DFT results

Zr2Ti2Ni4Be2Si5 (I4/mmm) | the learned potential PET-OMATPES, at its own relaxed structure and not DFT's | volume after relaxation with a machine learning potential 13.06 Å³/atom | ML-potential energy of formation for structures optimised with the same potential -0.733 eV atom⁻¹ | formation energy with respect to competing phases, with relaxations and energies from the same ML interatomic potential 58 meV per atom
orthorhombic cobalt actinium oxide CoAcO3 (Imma, #74) | the learned potential PET-OMATPES, at its own relaxed structure and not DFT's | volume after relaxation with a machine learning potential 11.82 Å³/atom | ML-potential energy of formation for structures optimised with the same potential -2.531 eV atom⁻¹ | formation energy with respect to competing phases, with relaxations and energies from the same ML interatomic potential -79 meV per atom
tetragonal Cs2 Cu9 Se5 Te2 (I4mm, #107) | the learned potential PET-MAD, at its own relaxed structure and not DFT's | volume after relaxation with a machine learning potential 21.52 Å³/atom | ML-potential energy of formation for structures optimised with the same potential -0.395 eV atom⁻¹ | formation energy with respect to competing phases, with relaxations and energies from the same ML interatomic potential 24 meV per atom
tetragonal intermetallic Li2MoFeAl4 (P4/mmm, #123) | the learned potential PET-OMATPES, at its own relaxed structure and not DFT's | volume after relaxation with a machine learning potential 13.92 Å³/atom | ML-potential energy of formation for structures optimised with the same potential -0.143 eV atom⁻¹ | formation energy with respect to competing phases, with relaxations and energies from the same ML interatomic potential 129 meV per atom
tetragonal titanium vanadium carbide TiV4C4 (I4/m, #87) | the learned potential PET-OMATPES, at its own relaxed structure and not DFT's | volume after relaxation with a machine learning potential 10.17 Å³/atom | ML-potential energy of formation for structures optimised with the same potential -0.681 eV atom⁻¹ | formation energy with respect to competing phases, with relaxations and energies from the same ML interatomic potential 12 meV per atom
cubic intermetallic AcRhBi (F-43m, #216) | the learned potential PET-MAD, at its own relaxed structure and not DFT's | volume after relaxation with a machine learning potential 29.17 Å³/atom | ML-potential energy of formation for structures optimised with the same potential -0.656 eV atom⁻¹ | formation energy with respect to competing phases, with relaxations and energies from the same ML interatomic potential 166 meV per atom